DFT results

Within PBEsol+DMFT at 600 K, paramagnetic, ScCrF₅ (C2/c) (double counting: following, kelvin: 600) is found to have a PM-state E_gap (DMFT) of 3.6 eV, a largest long-lived local moment along one axis in paramagnetic DMFT of 3.9 Bohr magnetons and a max. local √⟨m_z²⟩ (DMFT) of 3.95 Bohr magnetons.
Within PBEsol+DMFT at 600 K, paramagnetic, La₃MnN₅ (I4/mcm) (double counting: following, kelvin: 600) is found to have a PM-state E_gap (DMFT) of 0.0 eV, a DMFT mass enhancement of 1.5, a DMFT Sommerfeld coefficient C_el/T per formula unit of 24.0 mJ/(mol K²), a largest long-lived local moment along one axis in paramagnetic DMFT of 0.7 Bohr magnetons and a max. local √⟨m_z²⟩ (DMFT) of 1.89 Bohr magnetons.
Mn3Fe8AlS16 (P-4m2) (double counting: fixed, kelvin: 600) was studied in PBEsol+DMFT at 600 K with a fixed double counting, paramagnetic, where its PM-state E_gap (DMFT) equals 0.0 eV, its largest long-lived local moment along one axis in paramagnetic DMFT equals 3.9 Bohr magnetons and its max. local √⟨m_z²⟩ (DMFT) equals 4.08 Bohr magnetons.
Fe₃Pt (P4/mbm) (double counting: fixed, kelvin: 600) was studied in PBEsol+DMFT at 600 K with a fixed double counting, paramagnetic, where its PM-state E_gap (DMFT) equals 0.0 eV, its largest long-lived local moment along one axis in paramagnetic DMFT equals 2.3 Bohr magnetons and its max. local √⟨m_z²⟩ (DMFT) equals 2.66 Bohr magnetons.